Crystal, Symmetry, Case, Method, Remark, Energy of defect formation with the Fermi level at the gap centre [eV]
RhSF, P3m1, "V_Rh center, optimal growth conditions for forming the defect", r2SCAN+rVV10 with HSE06 band edges, -, 2.02
Zn4B6O13, I-43m, "C_O center, 2a site, fractional coordinates 0, 0, 0, growth limit where the defect forms most readily", r2SCAN with HSE06 band edges, -, 3.54
GaY3S6, Cmc21, "Ga_S center, 4a site, fractional coordinates 0, 0.46, 0.77, growth limit where the defect forms most readily", r2SCAN with HSE06 band edges, further charges may be stable, 3.55
Zn4TeSe3, P-43m, "F on Se's site, in the growth that favours it most", r2SCAN+rVV10 with HSE06 band edges, -, 1.12
La2YRhO6, P21/c, "O vacancy, site 4e at 0.15 0.04 0.26, in the growth that favours it most", r2SCAN with HSE06 band edges, further charges may be stable, 2.76
NbSe2Cl2, P-1, "V_Cl center, 2i, frac. coords. 0.42 0.85 0.22, growth conditions minimizing the defect's E_form", r2SCAN+rVV10 with HSE06 band edges, -, 1.72
ordered In0.75Al0.25N, Cm, "Mg_Al center, atomic chemical potentials pinned by the products of host decomposition", r2SCAN with HSE06 band edges, -, 0.59
W2InCuO8, C2/c, "In_Cu center, optimal growth conditions for forming the defect", r2SCAN with HSE06 band edges, further charges may be stable, 1.01
ordered CdSe0.75S0.25, Pmn21, "V_Cd center, 2a site, fractional coordinates 0, 0.16, 0, growth limit where the defect forms most readily", r2SCAN+rVV10 with HSE06 band edges, further charges may be stable, 1.82
pre-perovskite PbTiO3, I4/m, "Ho on Pb's site, in the growth that favours it most", r2SCAN with HSE06 band edges, further charges may be stable, 0.63
ordered In0.25Al0.75P, P-43m, "H_i center, optimal growth conditions for forming the defect", r2SCAN with HSE06 band edges, -, 1.97
calcite-type magnesium carbonate, -, "Zn_Mg center, optimal growth conditions for forming the defect", r2SCAN with HSE06 band edges, further charges may be stable, 0.08